First-principles data

Y5AuSb2 in Pnma by r2SCAN+rVV10 => electrons per atom (filled shells, Sb 5p) 3.9, band centre from the Fermi level (filled shells, Sb 5p) -3.19 eV
Y8SnSb5 in I-4 by r2SCAN+rVV10 => electrons per atom (filled shells, Y 4d) 2.1, band centre from the Fermi level (filled shells, Y 4d) -2.38 eV, electrons per atom (filled shells, Sn 5s) 1.3, band centre from the Fermi level (filled shells, Sn 5s) -7.67 eV, electrons per atom (filled shells, Sn 5p) 3.2, band centre from the Fermi level (filled shells, Sn 5p) -2.11 eV
Pd2Au3Zn in P-1 by DFT (r2SCAN) => electrons per atom (filled shells, Pd 4d) 9.5, band centre from the Fermi level (filled shells, Pd 4d) -2.41 eV, electrons per atom (filled shells, Au 5d) 9.8, band centre from the Fermi level (filled shells, Au 5d) -4.43 eV, electrons per atom (filled shells, Zn 3d) 10, band centre from the Fermi level (filled shells, Zn 3d) -7.40 eV
Y3Rh4In in R-3m by DFT (r2SCAN) => electrons per atom (filled shells, Y 4d) 2.0, band centre from the Fermi level (filled shells, Y 4d) -2.76 eV, electrons per atom (filled shells, Rh 4d) 8.4, band centre from the Fermi level (filled shells, Rh 4d) -2.56 eV, electrons per atom (filled shells, In 5s) 1.1, band centre from the Fermi level (filled shells, In 5s) -6.47 eV
C13H14Cl2SiZr in P-1 by r2SCAN+rVV10 => electrons per atom (filled shells, Zr 4d) 2.4, electrons per atom (filled shells, Si 3p) 1.9, electrons per atom (filled shells, C 2p) 3.2, electrons per atom (filled shells, H 1s) 0.7, band centre from the valence band top (filled shells, H 1s) -5.63 eV, electrons per atom (filled shells, Cl 3p) 5.5
Ag6Zn3Al in P21/m by DFT (r2SCAN) => electrons per atom (filled shells, Ag 4d) 9.8, band centre from the Fermi level (filled shells, Ag 4d) -5.36 eV, electrons per atom (filled shells, Zn 3d) 10, band centre from the Fermi level (filled shells, Zn 3d) -7.81 eV, electrons per atom (filled shells, Al 3p) 2.8, band centre from the Fermi level (filled shells, Al 3p) -3.75 eV
MnPtCuGa in F-43m by DFT (r2SCAN) => electrons per atom (filled shells, Ga 4s) 1.3, band centre from the Fermi level (filled shells, Ga 4s) -7.58 eV, electrons per atom (filled shells, Ga 4p) 2.8, band centre from the Fermi level (filled shells, Ga 4p) -4.09 eV
Ta2NbSi6 in C222 by DFT (r2SCAN) => electrons per atom (filled shells, Ta 5d) 4.4, band centre from the Fermi level (filled shells, Ta 5d) -3.10 eV, electrons per atom (filled shells, Nb 4d) 4.6, band centre from the Fermi level (filled shells, Nb 4d) -3.03 eV, electrons per atom (filled shells, Si 3p) 2.7, band centre from the Fermi level (filled shells, Si 3p) -4.49 eV
Sr2YPd4Sn3 in P-4m2 by DFT (r2SCAN) => electrons per atom (filled shells, Sn 5p) 3.1, band centre from the Fermi level (filled shells, Sn 5p) -2.57 eV
YBi2TaO8 in Cmmm by DFT (r2SCAN) => electrons per atom (filled shells, Ta 5d) 2.3, band centre from the Fermi level (filled shells, Ta 5d) -4.72 eV, electrons per atom (filled shells, O 2p) 4.9, band centre from the Fermi level (filled shells, O 2p) -3.48 eV
Rb3Sc2CrTe6 in C2/m by r2SCAN+rVV10 => electrons per atom (filled shells, Rb 4p) 6.0, band centre from the valence band top (filled shells, Rb 4p) -11.85 eV, electrons per atom (filled shells, Sc 3d) 1.6, electrons per atom (filled shells, Cr 3d) 4.8, band centre from the valence band top (filled shells, Cr 3d) -2.14 eV, electrons per atom (filled shells, Te 5s) 1.8
K2VO2F3 in Pnma by DFT (r2SCAN) => electrons per atom (filled shells, K 3p) 6.0, band centre from the valence band top (filled shells, K 3p) -10.93 eV, electrons per atom (filled shells, V 3d) 2.9, band centre from the valence band top (filled shells, V 3d) -3.18 eV, electrons per atom (filled shells, O 2p) 4.7, band centre from the valence band top (filled shells, O 2p) -1.74 eV
Mg3TiTa3N8 in R-3m by DFT (r2SCAN) => electrons per atom (filled shells, Ti 3d) 2.2, band centre from the Fermi level (filled shells, Ti 3d) -4.56 eV, electrons per atom (filled shells, Ta 5d) 2.8, band centre from the Fermi level (filled shells, Ta 5d) -5.36 eV, electrons per atom (filled shells, N 2p) 4.4, band centre from the Fermi level (filled shells, N 2p) -4.50 eV
Tl4VCl7 in C2/m by r2SCAN+U+rVV10 => electrons per atom (filled shells, Tl 6s) 1.9, band centre from the valence band top (filled shells, Tl 6s) -3.29 eV, electrons per atom (filled shells, Tl 6p) 0.8, electrons per atom (filled shells, V 3d) 3.4, band centre from the valence band top (filled shells, V 3d) -2.27 eV, electrons per atom (filled shells, Cl 3p) 5.4
Ag2SbAsTe4 in P2/m by r2SCAN+rVV10 => electrons per atom (filled shells, Ag 4d) 9.9, band centre from the Fermi level (filled shells, Ag 4d) -4.53 eV, electrons per atom (filled shells, Sb 5s) 1.9, band centre from the Fermi level (filled shells, Sb 5s) -9.11 eV, electrons per atom (filled shells, Sb 5p) 2.8, band centre from the Fermi level (filled shells, Sb 5p) -4.23 eV
C30H18CuN2O8Re2S10 in P-1 by r2SCAN+rVV10 => electrons per atom (filled shells, Re 5d) 3.9, band centre from the valence band top (filled shells, Re 5d) -6.53 eV, electrons per atom (filled shells, C 2p) 2.7, band centre from the valence band top (filled shells, C 2p) -6.22 eV, electrons per atom (filled shells, O 2p) 4.7, band centre from the valence band top (filled shells, O 2p) -4.33 eV